Calculated properties

Calculations on MoPt2-type VPt2 (space group Immm) with HSE06 yield a density of states within about 0.2 eV of the Fermi level of 0.483 states/eV per atom and a mean Fermi velocity of 6.626 10⁵ m/s.
With LDA, we obtain for Al4AsSb3 (space group R3m) a lowest optical phonon at the zone centre (negative if imaginary) of 44.55 cm⁻¹.
With r2SCAN, we obtain for Y3Co2Ge3 (space group Cmcm) (remark: metallic, and in good metals electrons carry most of the heat) a bulk over shear modulus of 1.48, a longitudinal sound speed of 5.34 km/s, a transverse sound speed of 3.19 km/s, a mean sound speed of 3.53 km/s, a Debye temperature of 393 K and a minimum lattice thermal conductivity of 0.91 W/(m K).
Calculations on Mg2Cd3SiO4(PO4)2 (space group I41/acd) with HSE06 yield a computed least direct gap of 4.57 eV and a computed band gap with spin-orbit coupling of 4.54 eV.
Calculations on Cu2ZnCl4 (space group P-42m) (on the lattice of Cu2ZnBr4) with GFN1-xTB (tight binding) yield a computed smallest direct gap of 2.196 eV.
Calculations on MgSc2NbN4 (space group P2/m) with r2SCAN yield a resistivity times mean free path along worst axis of 23.3 ×10⁻¹⁶ Ω m².
With r2SCAN, we obtain for KAu3In4 (space group P4/mmm) a width of hyperbolic range of 0.00 eV and a mean interband ε2 from 800 to 2500 nm of 38.
Calculations on HfNiAuAl (space group P-3m1) with r2SCAN yield a states at the Fermi level of 0.43 per eV per atom.
With the study of a defect (r2SCAN, against HSE06's band edges, with one trapped carrier's self-interaction removed), we obtain for an interstitial K atom in ordered Sc0.125Ga0.875N (space group Cm) a defect's formation energy in mid-gap, under the growth that favours it of 7.83 eV.
Calculations on the InAlAs2(001)/RhTe interface with r2SCAN yield an interface energy of 0.76 J/m².
With r2SCAN, we obtain for CsSrPSe4 (space group P21/m) a r2SCAN gap without the coupling of 1.93 eV.
With r2SCAN shifted to the HSE06 gap, we obtain for Ba8Bi4O17 (space group Cm) a computed onset above band gap of 0.01 eV, an onset of direct absorption at 10 per μm of 2.40 eV, a direct absorption at 589 nm of 6.5 per μm and an efficiency of an ideal solar cell 0.5 μm thick by direct absorption of 22.8 %.